ScTa4C3F (P-3m1) was studied in r2SCAN, where its volume of the unit cell (18 atoms) equals 234.4 Å³ and its volume per atom equals 13.02 Å³. Sb₂Te₃ (No. 166) was studied in CHGNet 0.3.0+D3(BJ) (machine-learned potential), where its cell volume V (hexagonal axes, 15 atoms) equals 474.2 Å³ and its volume per atom equals 31.62 Å³. vacancy-ordered double perovskite Cs2TeCl6 (Fm-3m) was studied in PET-OMat-S (machine-learned potential), where its unit cell volume equals 1279 Å³, its number of formula units Z equals 4 and its volume per atom equals 35.53 Å³. Within r2SCAN, Tb₃Mg₁₁Ru₂ (No. 123) is found to have a unit-cell volume (Z = 1) of 360.8 Å³. Sn2MgO3 (Cmme) was studied in rev-vdW-DF2, where its volume of the unit cell equals 433.8 Å³, its number of atoms in the cell equals 24 and its volume per atom equals 18.08 Å³. Nb₂SN (No. 194) was studied in PBEsol, where its unit cell volume equals 105.5 Å³, its number of formula units Z equals 2 and its volume per atom equals 13.19 Å³. Within PBE, rhombohedral BiAlO3 (R3c) is found to have a unit cell volume (hexagonal axes) of 343.5 Å³ and a number of formula units Z of 6. Within r2SCAN, W5Ag3 (Cmm2) is found to have a volume of the unit cell of 261.4 Å³ and a number of atoms in the cell of 16. CaP (No. 189) was studied in r2SCAN, where its unit cell volume (12 atoms) equals 289.2 Å³ and its volume per atom equals 24.10 Å³. MnTa2O6 (P42/mnm) was studied in r²SCAN+U+rVV10, where its unit cell volume (Z = 2) equals 211.1 Å³. Within WC, Cs2Rb2AuIBr2 (Cmmm) is found to have a conventional cell volume (Z = 2) of 700.2 Å³ and a volume per atom of 43.76 Å³. Pb₄HgSe₂Te₃ (No. 107) was studied in PET-OMat-S (machine-learned potential), where its cell volume V equals 653.4 Å³ and its number of atoms in the cell equals 20. Within SG4, WMoAl₁₀ (No. 149) is found to have a conventional cell volume of 181.8 Å³, a number of formula units Z of 1 and a volume per atom of 15.15 Å³. Within BEEF-vdW, LaWN3 (Pmc21) is found to have a volume of the unit cell (10 atoms) of 133.6 Å³. Within r²SCAN+rVV10, La2HgTe (I4/mmm) is found to have a volume of the conventional unit cell of 236.0 Å³ and a number of formula units Z of 2. Within r2SCAN, BaGa₃Cd (No. 107) is found to have a conventional cell volume (10 atoms) of 240.4 Å³ and a volume per atom of 24.04 Å³.